Calculated properties

compound  space group  case  theory  remark  result
AlMnLiF₆  P4₂nm  temperature: 300  Boltzmann equation in PET-OMat, on a structure that the potential relaxed and DFT didn't  -  wave-like tunneling fraction of κ_L at 300 K from the Boltzmann transport equation with a machine learning potential 26.00 %; 4-phonon scattering normalised by total scattering for heat-transporting modes at 300 K (phonon Boltzmann equation, MLFF) 12.5 %; Λ at κ_cum/κ_L = 0.5 (MLP-based phonon BTE, 300 K) 9.3 nm; MLIP lattice thermal conductivity in the a direction at 300 K from the phonon BTE 2.46 W/mK; lattice thermal conductivity κ_b at 300 K from BTE calculations with an ML potential 2.46 W/mK; c-axis phonon thermal conductivity κ_ph at T = 300 K (Boltzmann transport equation, MLFF) 2.05 W/mK
In₄Zn₂Y₃  C2/m  -  r²SCAN  -  g(E_F) 0.48 per eV per atom
InMgCuTe₃  C222₁  element: In  r²SCAN, with a core hole  -  site-averaged indium 3d5/2 XPS binding energy calculated with a core hole 444.53 eV; largest In 3d5/2 core-level shift between any two sites 0.00 eV
GeTe₇Se₈O₃₂  P1  -  r²SCANh  -  E_f -0.90 eV per atom
TiRuIrGa  F-43m  electrons  r²SCAN with spin–orbit coupling  The undoped crystal's own electrons and holes change the coefficient by 10 μV/K or more up to 10²⁰ per cm³ at 300 K, up to 10²⁰ at 600 K and up to 10²¹ at 900 K, and the second set's often at heavier doping and lower temperature too. Those values, of which some even have their sign reversed, hang on the gap, and on giving electrons and holes the same relaxation time. HSE06 gives these bands a gap of 0.52 eV  Seebeck coefficient α for a doping density of 1e+18/cm³ at 300 K 7 uV/K; Seebeck coefficient α for a doping density of 1e+19/cm³ at 300 K -79 uV/K; Seebeck coefficient α for a doping density of 1e+20/cm³ at 300 K -242 uV/K; Seebeck coefficient α for a doping density of 1e+21/cm³ at 300 K -99 uV/K
MgAg6Al3  P21/m  -  r²SCAN  -  V_zz at the Mg nucleus -0.51 ×10²¹ V/m²; asymmetry parameter of the electric field gradient at Mg 0.72; Mg NQCC (absolute value) 2.46 MHz; highest-frequency Mg NQR line 0.681 MHz
DyFeB4  Pbam  -  r²SCAN  4f levels left out  calculated E_g 0.00 eV
Si  -  divacancy  HSE  -  pairing energy ((V_Si–V_Si)⁺¹ from V_Si⁰ + V_Si⁺¹, energy released on pairing) 2.31 eV; pairing energy ((V_Si–V_Si)⁰ from V_Si⁰ + V_Si⁰, energy released on pairing) 2.32 eV; pairing energy ((V_Si–V_Si)⁻¹ from V_Si⁻¹ + V_Si⁰, energy released on pairing) 2.22 eV; pairing energy ((V_Si–V_Si)⁻² from V_Si⁻¹ + V_Si⁻¹, energy released on pairing) 1.99 eV
Zn₂Pt₃Sc₃  P6₃/mcm  -  r²SCAN  -  N(E_F) with SOC 0.61 per eV per atom; binding energy per atom relative to free atoms (SOC included) 4.79 eV per atom
Bi₂ZrCs₂  Ibam  -  r²SCAN+rVV10  -  electron effective mass m_e* along the c direction 1.6 m0; a-axis electron effective mass 2.8 m0; m_e* along b 24 m0
Ba2PdAu6Si  R-3m  -  r²SCAN  -  real relative permittivity (n² − k²) at 633 nm -1.4; ε″(633 nm) 14
K2Ga4O7  P-31m  -  r²SCAN  -  formation energy relative to the convex hull 0.0 meV/atom; cohesive energy E_c 4.60 eV per atom; crystallographic density D_x 5.04 g/cm³
InFeF₆  P3̄1c  -  r²SCAN+U  -  T_CW -19 K
Al₇Ga₄Y₃  C2/m  -  r²SCAN  -  absorptive part of the interband relative permittivity at 3 eV 21; absorptive part of the interband relative permittivity at 5 eV 6.4
LiYSSe  Cmm2  -  r²SCAN  without LO-TO splitting  ω_max(Γ) 364 cm⁻¹
Ga₆Ge₅  R3̄c  -  r²SCAN  -  absorptive part of the interband relative permittivity at 3 eV 29; absorptive part of the interband relative permittivity at 5 eV 6.9
W₂Ca₃Si₃O₁₂  Ia3̄d  -  r²SCAN+U  -  E_f -2.94 eV per atom
C14H28N2O8  P-1  -  r²SCAN+rVV10  -  elastic tensor component C44 8.4 GPa; elastic tensor component C55 10.6 GPa; elastic tensor component C66 16.1 GPa; elastic tensor component C14 -1.3 GPa; elastic tensor component C15 -1.2 GPa; elastic tensor component C16 8.6 GPa
Pd₂Y₅Er₂Te₂  Imm2  -  r²SCAN  -  highest phonon frequency ω_max 166 cm⁻¹; first moment of the normalized phonon density of states 106 cm⁻¹; Debye temp. (from avg. phonon frequency) 203 K; largest frequency gap in the phonon band structure 0 cm⁻¹; zero-point vibrational energy 19.7 meV/atom; specific heat c_v at 298 K 0.215 kJ/(kg K)
SnAg₃Mg₂  P2/m  -  r²SCAN  -  ratio of absorption cross-section to particle volume for a small sphere suspended in water at wavelengths of 400 to 700 nm 10 μm²/μm³; ratio of absorption cross-section to particle volume for a small sphere suspended in water at wavelengths of 700 to 1350 nm 3.1 μm²/μm³
a-Si₀.₈B₀.₂O₀.₃₉₁N₁.₀₀₆  -  -  r²SCAN+rVV10  a learned potential made the glass  mass density ρ_m 2.78 g/cm³
Y2RuPt3Al4  P-4m2  -  r²SCAN  -  E_f -1.09 eV per atom
Al₂SbAs  P4̄m2  -  HSE06 with spin–orbit coupling  -  intrinsic thermopower at 600 K -318 uV/K; intrinsic thermopower at 900 K -196 uV/K
Zn₂Rh₃Nb  P4/mmm  -  r²SCAN  -  absorptive part of the interband relative permittivity at 0.5 eV 58; absorptive part of the interband relative permittivity at 0.75 eV 50; absorptive part of the interband relative permittivity at 1 eV 35; absorptive part of the interband relative permittivity at 1.25 eV 35; absorptive part of the interband relative permittivity at 1.5 eV 26; absorptive part of the interband relative permittivity at 2 eV 20
orthorhombic Cr₂B  -  -  r²SCAN  -  V_zz at the B nucleus 1.11 ×10²¹ V/m²; asymmetry parameter of the electric field gradient at B 0.05; B NQCC (absolute value) 1.09 MHz; highest-frequency B NQR line 0.545 MHz
NaKS₂O₇  P1̄  valence-band holes  r²SCAN with spin–orbit coupling  The holes are so heavy that they may hop rather than move in bands, which the calculation assumes  Seebeck coefficient α for a doping density of 1e+18/cm³ at 300 K 793 uV/K; Seebeck coefficient α for a doping density of 1e+19/cm³ at 300 K 595 uV/K; Seebeck coefficient α for a doping density of 1e+20/cm³ at 300 K 397 uV/K; Seebeck coefficient α for a doping density of 1e+21/cm³ at 300 K 203 uV/K
AlRuVTa  F4̄3m  -  r²SCAN  -  lattice parameter along the a axis 6.221 angstrom
NiFeBaAs₂ (101)  I4̄m2  terminated by As over Ni  r²SCAN  -  E_vac − E_F 4.18 eV
SrB₄S₇  Pmn2₁  -  r²SCAN  without LO-TO splitting  ω_max(Γ) 783 cm⁻¹
Ru₃ThC  Pm3̄m  -  r²SCAN  -  volume 14.9 Å3/atom
FeTi₂F₉  P3̄m1  -  r²SCAN  doubtful  volume 14.8 Å3/atom
Fr₃BrF₂  Immm  -  HSE  -  calculated E_g 5.17 eV